CaPbTeO₆ [P312], in the SrPbTeO₆ lattice by r2SCAN+D3(BJ) => calculated energy gap 2.15 eV
SrFeSi2O6 [C2221] by r2SCAN+U => volume 14.0 Å3/atom
TbHoO₂(OH)₂ [Pm] by r2SCAN shifted to the HSE06 gap => refractive index n for 589 nm light polarised normal to (001) 1.83, refractive index at 589 nm for light polarized along b 1.88, refractive index along the a axis at 589 nm 1.88
Te₃SeO₈ [P1̄], N at the O position, 2i site at (0.24, 0.97, 0.43) by r2SCAN+rVV10 with HSE06 band edges => N_unpaired (q = +3) 2, N_unpaired (q = +2) 1, N_unpaired (q = +1) 0.00, N_unpaired (q = -1) 0.00